calcium rhodium indium boride Ca2Rh5InB2 [P4/mbm] by r²SCAN -> mean interband ε2 from 800 to 2500 nm 29
NaPd3H2 [Cmmm] by r²SCAN -> mean interband ε2 from 800 to 2500 nm 16